Calculated properties

r²SCAN+rVV10 predicts that TlRe3S4Cl2 (P-1, triclinic) has an energy above the ground-state hull of 0.0 meV per atom, a crystal binding energy relative to isolated atoms of 4.97 eV per atom, a mass density of 7.12 g/cm3 and an E_form (SOC) of -0.797 eV per atom.
r²SCAN+rVV10 predicts that Ca4La2Sb3O2 (I4/mmm, tetragonal) has an electronic DOS at the Fermi energy of 0.27 per eV per atom.
r2SCAN meta-GGA predicts that Ca8RhAg2 (C2/m, monoclinic) has a closest Ca–Rh contact distance of 2.95 Å and a closest Ca–Ag contact distance of 3.05 Å.
r²SCAN+rVV10 gives C13H19NO3 (P-1, triclinic) a carbon 2p occupation number per atom of 2.8, a VBM-referenced center of mass of the occupied C 2p partial DOS of -4.98 eV, a hydrogen 1s occupation number per atom of 0.7, a VBM-referenced center of mass of the occupied H 1s partial DOS of -5.50 eV, an oxygen 2p occupation number per atom of 4.7 and a VBM-referenced center of mass of the occupied O 2p partial DOS of -4.62 eV.
r²SCAN+rVV10 gives cubic HoMg(110) on a hexagonal BaAgSb(0001) substrate a shortest distance across the interface of 3.54 Å and an interface dipole of 2.26 eV.
r²SCAN + SOC predicts that p-type conduction in CuGeON (Pmc2_1, orthorhombic) (remark: The undoped crystal's own electrons and holes change the coefficient by 10 μV/K or more up to 10¹⁸ per cm³ at 900 K, and the second set's often at heavier doping and lower temperature too. Those values hang on the gap, and on giving electrons and holes the same relaxation time. r2SCAN usually makes a gap too narrow. HSE06 gives these bands a gap of 2.30 eV) has a maximum S²σ/τ at room temperature of 8.6 ×10¹⁰ W/(m K² s), a maximum S²σ/τ at 600 K of 18 ×10¹⁰ W/(m K² s) and a maximum S²σ/τ at 900 K of 29 ×10¹⁰ W/(m K² s).
HSE06 hybrid DFT gives AuTcBr6 (C2/m) a theoretical minimum vertical gap between the valence and conduction bands of 1.31 eV.
r²SCAN + SOC predicts that electrons in the conduction band of CuAu-ordered In0.5Al0.5As (P-4m2, tetragonal) has a 300 K Seebeck coefficient when doped to 1e+18 carriers per cubic centimeter of -201 uV/K, a 300 K Seebeck coefficient when doped to 1e+19 carriers per cubic centimeter of -67 uV/K and a 300 K Seebeck coefficient when doped to 1e+20 carriers per cubic centimeter of -47 uV/K.